According to r2SCAN+U, cobalt manganese oxide (CoMn$_{2}$O$_{6}$) (space group C2/m) has a total spin moment per formula unit of 0.00 μB.

At the vdW-DF3-opt2 level, tin(II) oxide (SnO) (space group Cmce) shows a magnetic moment of 0.00 μB per formula unit.

At the r²SCAN level, NaBaFeH6 (space group F-43m) shows a total spin moment of 1.00 μB/formula unit.

At the r²SCAN level, MnNbRhSe4 (space group Cm) shows a total magnetic moment of 0.00 μB/formula unit.

At the r2SCAN+rVV10 level, In$_{2}$TeS$_{5}$ (space group P$\bar{3}$m1) shows a net magnetic moment of 0.00 μB/formula unit.

According to r²SCAN, iron vanadium oxide (FeV$_{2}$O$_{6}$) (space group P4$_{2}$/mnm) has a total magnetic moment of 4.00 μB per formula unit.

At the r²SCAN level, Ru5Ir3B4 (space group R3m) shows a magnetic moment of 0.00 μB per formula unit.

At the r2SCAN+U level, CoTiTeO$_{6}$ (space group P$\bar{3}$1c) shows a total magnetic moment of 0.00 μB per formula unit.

At the r²SCAN level, mercury aluminum arsenide (HgAl$_{8}$As$_{9}$) (space group I$\bar{4}$m2) shows a magnetic moment of 0.00 μB/formula unit.

At the r2SCAN+rVV10 level, ZrIBr (space group R3m) shows a net moment of 0.00 μB/formula unit.

At the PBE level, the Co-Zn-Ga compound CoZnGa$_{2}$ (space group P4$_{2}$/mnm) shows a magnetic moment of 0.00 μB/formula unit.

At the r²SCAN level, barium lead titanium oxide (BaPbTi$_{2}$O$_{6}$) (space group R3m) shows a net moment m per formula unit of 0.00 μ_B.

At the vdW-DF2 level, hexagonal Laves phase GdRu$_{2}$ shows a magnetic moment of 6.76 μB per formula unit.

According to PBEsol, Ti4CuP3 (space group P-31m) has a total spin moment of 0.00 μB/formula unit.

At the LDA (VWN) level, the U-Re-Os-Al compound U$_{4}$ReOsAl$_{6}$ (space group P$\bar{3}$m1) (remark: another spin order may be lower) shows a magnetic moment of 7.07 μB/formula unit.

According to r²SCAN, SrHgAs$_{2}$O$_{7}$ (space group P$\bar{1}$) has a net moment per formula unit of 0.00 μB.

At the optPBE-vdW level, HoSI (space group Pmmn) (remark: other calculations of this phase find no net moment) shows a total spin moment of 4.00 μB per formula unit.

At the r²SCAN level, Dy$_{5}$Mo(BO$_{3}$)$_{6}$ (space group P$\bar{3}$) (remark: 4f moments left out) shows a net moment m per formula unit of 0.00 μ_B.

At the PBEsol+U level, KMnF$_{2}$Cl$_{2}$ (space group P4/mmm) shows a net magnetic moment of 4.00 μB per formula unit.

At the r2SCAN+rVV10 level, radium thorium bromide (RaThBr$_{6}$) (space group R$\bar{3}$) shows a total spin moment per formula unit of 0.00 μB.

According to PBEsol, the Fe-Pt-Ni compound Fe$_{3}$PtNi$_{4}$ (space group P$\bar{1}$) (remark: another spin order may be lower) has a magnetic moment of 11.10 μB per formula unit.

At the r²SCAN level, BiGeSbO$_{6}$ (space group P312) shows a magnetic moment of 0.00 μB per formula unit.

According to LDA, CoCu (space group P-3m1) (remark: other calculations of this phase find no net moment) has a magnetic moment per formula unit of 1.50 μB.

At the r2SCAN+U level, CrP$_{4}$O$_{11}$ (space group P$\bar{1}$) shows a magnetic moment of 4.0 μB/formula unit.

According to r2SCAN+U, KNa2CeI6 (space group R3, no. 146) has a total magnetic moment per formula unit of 1.0 μB.

At the r2SCAN+rVV10 level, Sr6Bi3O2 (space group I4/mmm) shows a net moment per formula unit of 0.00 μB.

According to LDA, silver manganese tin sulfide (Ag$_{2}$MnSnS$_{4}$) (space group I$\bar{4}$2m) (remark: other calculations of this phase find no net moment) has a total magnetic moment of 4.49 μB/formula unit.

According to r2SCAN+rVV10, indium telluride (In$_{3}$Te) (space group R$\bar{3}$m) has a total spin moment per formula unit of 0.00 μB.

At the r2SCAN+rVV10 level, CuMnP$_{2}$S$_{6}$ (space group C2) shows a magnetic moment of 0.00 μB/formula unit.

At the r²SCAN level, Pa2VO6 (space group C2/c) shows a magnetic moment of 3.00 μB per formula unit.

At the r²SCAN level, Rb$_{2}$MnI$_{5}$Br (space group I4mm) (remark: another spin order may be lower) shows a net magnetic moment of 3.09 μB/formula unit.

At the PBEsol level, Fe$_{2}$SSe (space group P2$_{1}$/m) shows a net magnetic moment of 0.01 μB/formula unit.